DFT results

1. In₂ZnGeO₆ (space group R3, rhombohedral): r2SCAN meta-GGA P_sp 93.6 μC/cm2, upper bound on the polarization switching barrier 93.0 meV/atom, polar double-well depth (upper bound) 61.7 meV/atom, upper bound on the ideal switching field 46.9 MV/cm, energy difference ΔE (non-polar reference minus polar structure) 61.7 meV/atom
2. CsPbF3 (space group R3c): r2SCAN meta-GGA P_sp 2.2 μC/cm2, upper bound on the polarization switching barrier 4.8 meV/atom, polar double-well depth (upper bound) 4.8 meV/atom, upper bound on the ideal switching field 24.5 MV/cm, energy difference ΔE (non-polar reference minus polar structure) 4.8 meV/atom